Calculated properties

formula & space group & theory & remark & phonon cutoff frequency [1/cm] \\
\hline
La₅Ti₂O₁₂ & C2/m, #12 & r2SCAN & has imaginary modes; may be too low, without LO-TO splitting & 637 \\